DFT results

With PBEsol, we obtain for BLuSi in P-6m2 a net spin moment of 0.00 μ_B/atom.